r²SCAN predicts that MnRh3S4 in P-43m, cubic has an EFG tensor eigenvalue Vzz for Mn of 0.08 ×10²¹ V/m², a ηQ(Mn) of 0.00, an absolute value of the nuclear quadrupole coupling constant of manganese of 0.607 MHz, a position of the highest-frequency peak in the manganese NQR spectrum of 0.182 MHz, an EFG tensor eigenvalue Vzz for Rh of -3.24 ×10²¹ V/m² and a ηQ(Rh) of 0.31.
r²SCAN gives Al2S8Zn5 in I-4m2, tetragonal an energy above the convex hull of 28 meV/atom, a cohesive energy of 3.60 eV per atom and a volumetric mass density of 3.52 g/cm³.
r²SCAN predicts that a Hf dopant on a Ti site (Hf(Ti)) in ilmenite nickel titanium trioxide (1 in 8) (remark: not the ground state) has a lattice parameter along the a axis of 5.059 angstrom, a lattice constant c of 13.75 angstrom, a mean dopant–neighbour distance over the 6 closest atoms of 2.078 angstrom and a volumetric strain based on volume per atom of 1.554 %.
r²SCAN gives In2Mg4N in I41/amd, tetragonal a volume of 18 Å^3/atom.